Calculated properties

According to DFT-LDA, ZrTiPd2Si2 (I-4) (remark: doubtful: it includes the strain energy of another functional's geometry) has a relative energy vs. the P-4m2 ordering with 100% heteroatomic pairs of 469.7 meV per atom.